ZrOs2Sn (#225) by MS-B86bl → unit cell volume (16 atoms) 269.1 Å³, volume per atom 16.82 Å³
La8As4SbP3 (#139) by DFT-PBEsol → cell volume (32 atoms) 909.6 Å³
RbCu2S2 (#139) by DFT-r2SCAN → unit cell volume (10 atoms) 202.9 Å³
CaLa3 (#221) by DFT-PBE → unit cell volume (Z = 1) 151.8 Å³
Cs4CdHgBr2 (#38) by PET-MAD-S 1.6 (machine-learned potential) → conventional cell volume 816.1 Å³, number of atoms in the cell 16
CsNa2Sb (#160) by DFT-r2SCAN → unit-cell volume (hexagonal axes, 12 atoms) 518.3 Å³
InBr (#63) by r²SCAN+rVV10 → unit cell volume (Z = 4) 248.9 Å³
rock-salt ScS by DFT-r2SCAN → conventional cell volume 141.3 Å³, number of formula units Z 4, volume per atom 17.66 Å³
YCu3Cr4O12 (Im-3) by r²SCAN+rVV10 → volume of the unit cell 377.2 Å³, number of atoms in the cell 40, volume per atom 9.430 Å³
AgTlTe (Pnma) by DFT-HSE06 → unit cell volume (Z = 4) 345.0 Å³
K10MgSc8GeS20 (#10) by r²SCANh → volume of the conventional unit cell 912.8 Å³, number of atoms in the cell 40
TlSr2TaO6 (R3) by DFT-PBE → unit cell volume (hexagonal axes) 435.9 Å³, number of atoms in the cell 30